DFT results

RbYbI3 in Pnma / r²SCAN+rVV10 / mean electron mass: 0.59 electron masses
Ga2Al2As3Bi in Fmm2 / HLE16 / mean electron mass: 0.04 electron masses
C10H5BrCl2N2 in P21 / r²SCAN+rVV10 / mean electron mass: 6.70 electron masses
Sr2MgAsP in Cmc21 / r²SCAN+rVV10 / mean electron mass: 0.39 electron masses
Sr2CaNAs in Imma / DFT (r2SCAN) / mean electron mass: 0.21 electron masses
Mn3In4Cl10 in I4/mmm / r²SCAN+U+rVV10 / mean electron mass: 0.61 electron masses
ordered Ba0.5Sr0.5TlI3 in R3, +3% uniaxial strain along [0001] / DFT-PBEsol / mean electron mass: 0.88 electron masses
C16H16CuO4 in P-1 / r²SCAN+rVV10 / mean electron mass: 37.00 electron masses
MgIn2Te4 in I4/m / DFT-PBEsol / mean electron mass: 0.22 electron masses
CsLi2BS3 in Pnma / DFT (r2SCAN) / mean electron mass: 1.30 electron masses
ZnSnAsP in I212121, +1.2% uniaxial strain along [100] / DFT-PBEsol (remark: doubtful: the gap is so narrow that the bands may be inverted) / mean electron mass: 0.03 electron masses
Al7P6Sb in Cm, +1.5% uniaxial strain along [010], other dimensions held / DFT (r2SCAN) / mean electron mass: 0.33 electron masses